DFT results

Ga12NiY4 (space group Im-3m, #229) by DFT (r2SCAN) -> unit cell volume (Z = 2) 619.8 Å³